First-principles data

Formula & Space group & Functional & Computed band gap [eV] \\
\hline
AcKTe$_2$ & No. 194 & hybrid DFT (HSE06) & 2.44 \\